According to r2SCAN, AuIr$_3$Zn$_4$ [No. 139] has a formation energy per atom of -0.21 eV atom⁻¹. At the PET-OMat-S (machine-learned potential) level, BrClGe$_3$S$_2$ [No. 8] shows a formation energy per atom of -0.49 eV atom⁻¹. According to r2SCAN+U, Ni3Mo2O8(SeO3) [P-1] has a formation energy per atom of -1.55 eV atom⁻¹. At the r2SCAN level, Li$_2$PRbSSe$_3$ [No. 8] shows a formation energy per atom of -1.00 eV atom⁻¹. According to r2SCAN+rVV10, MgSb$_2$Zr [No. 44] has a formation energy per atom of -0.59 eV atom⁻¹. At the r2SCAN+rVV10 level, FrS$_4$Tl [No. 1] shows a formation energy per atom of -0.51 eV atom⁻¹. According to r2SCAN+SOC, Au$_4$S$_4$Zr [No. 121] has a formation energy per atom of -0.36 eV atom⁻¹. At the r2SCAN level, GePSc$_4$Se$_2$ [No. 10] shows a formation energy per atom of -1.66 eV atom⁻¹.